Compound; Symmetry; Functional; Remark; Result
ScSbO4; P21/c, #14; LAK; -; conventional cell volume (12 atoms) 144.2 Å³
ScRuGa; Cmcm; HSE06 hybrid DFT; -; cell volume (Z = 4) 200.2 Å³
VNbO4; P-421m; DFT (PBEsol); -; unit cell volume (12 atoms) 129.0 Å³
V9Se8; P1, #1; r2SCAN meta-GGA; -; cell volume (17 atoms) 287.8 Å³
O3-NaRhO2; R-3m; DFT (PBEsol); -; "cell volume V (hexagonal axes, Z = 3) 128.6 Å³; volume per atom 10.71 Å³"
Na2HgO2; I4/mmm, #139; r2SCAN meta-GGA; -; "volume of the unit cell 152.6 Å³; number of atoms in the cell 10; volume per atom 15.26 Å³"
K2TlAsS3; P213, #198; r2SCAN+rVV10; -; "volume of the unit cell (28 atoms) 795.5 Å³; volume per atom 28.41 Å³"
In3GaP3As; Pmm2, #25; PET-OMAD-S (machine-learned potential); -; "unit cell volume 196.9 Å³; number of formula units Z 1"
bcc iron; -; DFT (PBE); -; unit cell volume (2 atoms) 22.65 Å³
Cu3Li; Pm-3m, #221; r2SCAN meta-GGA; -; unit cell volume (Z = 1) 46.35 Å³
HfNbF6; Fm-3m, #225; DFT (PBEsol); doubtful: a missing or small moment may come from starting with too little spin, or none; "unit-cell volume 563.3 Å³; number of formula units Z 4"
ordered MgS0.4Se0.2Te0.4; Cm, #8; DFT (PBEsol); -; "unit cell volume 542.0 Å³; number of atoms in the cell 20"
Ti4CuSi4; C2/m, #12; r2SCAN meta-GGA; -; "cell volume 260.5 Å³; number of formula units Z 2; volume per atom 14.47 Å³"
NbNi2As3; Pmmn, #59; r2SCAN+rVV10; -; volume of the conventional unit cell (12 atoms) 175.2 Å³
Mn5Co; Cmmm, #65; r2SCAN meta-GGA; -; volume of the conventional unit cell (Z = 2) 162.8 Å³
BaCaPtGa; Amm2, #38; r2SCAN meta-GGA; -; unit cell volume (Z = 2) 241.0 Å³
GaAlNP; P-4m2; PET-OMat-S (machine-learned potential); -; "volume of the conventional unit cell 123.9 Å³; number of formula units Z 2"
SmNpN2Te; P21/m; r2SCAN meta-GGA; -; "unit-cell volume 212.4 Å³; number of atoms in the cell 10"
Li10Tl2S7; R3m, #160; r2SCAN+rVV10; -; unit-cell volume (hexagonal axes, Z = 3) 1028 Å³
Hf2Ti2C3; I4/mmm; r2SCAN meta-GGA; -; "volume of the unit cell (Z = 2) 182.0 Å³; volume per atom 13.00 Å³"
Ga2AlAs2Sb; P3m1, #156; r2SCAN meta-GGA; -; cell volume V (Z = 1) 148.9 Å³
TiCu2; P6/mmm; SOGGA11; -; "cell volume V (3 atoms) 42.79 Å³; volume per atom 14.26 Å³"
Cs2LiSbI6; Fm-3m; SevenNet-0 (machine-learned potential); -; volume of the unit cell (Z = 4) 1792 Å³
B6O; R-3m; MACE-MPA-0 (machine-learned potential); -; "cell volume (hexagonal axes, 42 atoms) 304.2 Å³; volume per atom 7.242 Å³"